DFT results

trigonal ZnHg5STe5 [P3m1] by r2SCAN+SOC => conventional cell volume (12 atoms) 389.1 Å³, volume per atom 32.42 Å³
tetragonal SnBaTl2Te4 [I-42d] by r2SCAN+rVV10 => unit cell volume 1198 Å³, number of atoms in the cell 32
tetragonal GaTa [P4/mmm] by MACE-MPA-0 (machine-learned potential) => volume of the conventional unit cell (2 atoms) 33.47 Å³
rhombohedral Cu2Pt6Ca3Ba [R3m] by MACE-MPA-0 (machine-learned potential) => volume of the conventional unit cell (hexagonal axes) 694.6 Å³, number of atoms in the cell 36
tetragonal Sn2PbBaO6 [P4/mmm] by r²SCAN => volume of the conventional unit cell (10 atoms) 138.7 Å³
monoclinic LaSi3As5 [P21] by r2SCAN+rVV10 => unit cell volume (72 atoms) 1660 Å³, volume per atom 23.06 Å³
tetragonal Mn2YB2 [I4/mmm] by MACE-MPA-0 (machine-learned potential) => volume of the conventional unit cell 121.0 Å³, number of formula units Z 2
monoclinic Bi2CaS3O [Cm] by r²SCAN => unit cell volume 350.6 Å³, number of atoms in the cell 14, volume per atom 25.04 Å³
SrFeIrO6 [P312] by HSE06 => conventional cell volume 118.1 Å³, number of atoms in the cell 9
rhombohedral WSnSr2O6 [R-3] by r²SCAN => volume of the unit cell (hexagonal axes) 3370 Å³, number of formula units Z 24, volume per atom 14.04 Å³
triclinic NiMgP2O7 [P1] by r2SCAN+U => unit-cell volume (Z = 3) 351.1 Å³
orthorhombic NbTi [Pmm2] by BEEF-vdW => volume of the unit cell 140.9 Å³, number of atoms in the cell 8, volume per atom 17.61 Å³
orthorhombic La6SbS4 [Cmcm] by r2SCAN+rVV10 => unit cell volume (44 atoms) 1229 Å³
orthorhombic Al3GaSbPAs2 [Amm2] by vdW-DF3-opt2 => unit cell volume (16 atoms) 383.5 Å³
triclinic AuCs2I3Br2 [P-1] by r²SCAN => cell volume V 358.2 Å³, number of formula units Z 1, volume per atom 44.78 Å³
NiPd2Hg [P4/mmm] by r²SCAN => volume of the unit cell (4 atoms) 60.92 Å³
tetragonal Ru5Zr2SiB2 [P4/mbm] by r²SCAN => conventional cell volume (20 atoms) 261.0 Å³
nickeline (NiAs) by PBEsol => cell volume V 55.44 Å³, number of formula units Z 2
hexagonal ZnBaSi [P63/mmc] by PBE => unit cell volume 162.8 Å³, number of formula units Z 2
cubic Zn4Mn [Im-3m] by PET-OMat-S (machine-learned potential) (remark: not the ground state) => unit-cell volume (Z = 2) 191.3 Å³
rhombohedral CuSrGe2 [R-3m] by PBEsol => volume of the conventional unit cell (hexagonal axes) 247.2 Å³, number of atoms in the cell 12, volume per atom 20.60 Å³
hexagonal PF3 [P63mc] by rev-vdW-DF2 => conventional cell volume (Z = 2) 144.6 Å³
rhombohedral Al4Ni2PtW [R3m] by HSE06 => volume of the unit cell (hexagonal axes) 318.9 Å³, number of atoms in the cell 24
MgV4O6 [C2/m] by r2SCAN+rVV10 => conventional cell volume 217.8 Å³, number of formula units Z 2
trigonal Ag2YbP2 [P-3m1] by MACE-MPA-0 (machine-learned potential) => cell volume (5 atoms) 100.7 Å³
monoclinic Al4AsP3 [Cm] by PBEsol => unit cell volume 336.8 Å³, number of formula units Z 2
cubic Rb2SeCl6 [Fm-3m] by LDA => unit-cell volume 877.1 Å³, number of atoms in the cell 36, volume per atom 24.36 Å³
trigonal Zn3SSeTe [P3m1] by SevenNet-0 (machine-learned potential) => cell volume V (Z = 1) 145.9 Å³
tetragonal CuPt2Hf [P4/mmm] by LDA => unit cell volume (Z = 1) 59.44 Å³
AlB2-type YB2 by PBEsol => unit cell volume (3 atoms) 35.48 Å³
CdHg3S3Te [R3m] by PBEsol => unit cell volume (hexagonal axes) 659.4 Å³, number of formula units Z 3
Li2BaTa2O7 [I4/mmm] by r²SCAN => unit cell volume (Z = 2) 288.9 Å³, volume per atom 12.04 Å³